{"compound": "Sc-Mn-Zn compound Sc2MnZn6", "space_group": "P-3m1", "method": "DFT-r2SCAN", "volume of the unit cell (Z = 1) [Å³]": 146.8}
{"compound": "titanium palladium phosphide TiPdP", "space_group": "P-62m", "method": "r²SCAN+rVV10", "unit cell volume [Å³]": 128.2, "number of atoms in the cell": 9, "volume per atom [Å³]": 14.25}
{"compound": "Cd8S6TeSe", "space_group": "Pm", "method": "DFT-PBEsol", "unit-cell volume [Å³]": 418.4, "number of formula units Z": 1}
{"compound": "FeB-type hafnium monosilicide", "method": "SevenNet-0 (machine-learned potential)", "cell volume (8 atoms) [Å³]": 137.6}
{"compound": "Ni-Ir-Zn compound Ni2IrZn8", "space_group": "C2/m", "method": "DFT-r2SCAN", "volume of the unit cell [Å³]": 285.1, "number of atoms in the cell": 22, "volume per atom [Å³]": 12.96}
{"compound": "ordered SnS0.5Te0.5", "space_group": "R-3m", "method": "DFT-PBEsol", "conventional cell volume (hexagonal axes, 12 atoms) [Å³]": 325.5, "volume per atom [Å³]": 27.13}
{"compound": "TaPd2Al", "space_group": "P4/mmm", "method": "DFT (LDA)", "volume of the unit cell (4 atoms) [Å³]": 58.08}
{"compound": "ordered InAs0.25P0.75", "space_group": "Cm", "method": "GFN1-xTB (tight binding)", "conventional cell volume (16 atoms) [Å³]": 431.2, "volume per atom [Å³]": 26.95}
{"compound": "Cs2SnPbCl3Br3", "space_group": "Pm", "method": "PBE+D3(BJ)", "cell volume [Å³]": 365.9, "number of formula units Z": 1}
{"compound": "TlBiO2", "space_group": "P21/m", "method": "DFT-r2SCAN", "volume of the unit cell (Z = 2) [Å³]": 170.4}
{"compound": "Be2Zn4Se2Te3S", "space_group": "Cm", "method": "DFT-PBEsol", "conventional cell volume [Å³]": 540.9, "number of formula units Z": 2}
{"compound": "Hf15RuO32", "space_group": "P1", "method": "DFT-r2SCAN", "volume of the conventional unit cell (Z = 1) [Å³]": 552.0, "volume per atom [Å³]": 11.50}
{"compound": "C14H11F2N3S", "space_group": "P-1", "method": "r²SCAN+rVV10", "cell volume V [Å³]": 613.2, "number of formula units Z": 2, "volume per atom [Å³]": 9.890}
{"compound": "MoFe4Rh", "space_group": "F-43m", "method": "DFT-r2SCAN", "conventional cell volume (Z = 4) [Å³]": 302.6}
{"compound": "Mn-Pt-Ni compound Mn2PtNi9", "space_group": "P4/mmm", "method": "DFT-PBEsol", "volume of the unit cell (12 atoms) [Å³]": 133.0}
{"compound": "Ta-Cu compound TaCu2", "space_group": "I4/mmm", "method": "BEEF-vdW", "conventional cell volume [Å³]": 86.04, "number of atoms in the cell": 6}